{"formula": "Ac4AuS7", "sg": "C2/m", "xc": "r2SCAN+rVV10", "reflectance (450 nm) [%]": 23, "reflectance (550 nm) [%]": 21, "reflectance (633 nm) [%]": 18, "reflectance (650 nm) [%]": 18}
{"formula": "Mn8Pt7Si", "sg": "I4/mmm", "case": "(111) face", "xc": "r²SCAN", "surface energy [J/m2]": 1.54}
{"formula": "Cs3MgMn2Cl9", "sg": "R3m", "xc": "r2SCAN+U+rVV10", "net magnetic moment [μB/atom]": 0.00}
{"formula": "RbNa2BN2", "sg": "I4/mmm", "xc": "HSE", "computed band gap [eV]": 3.19}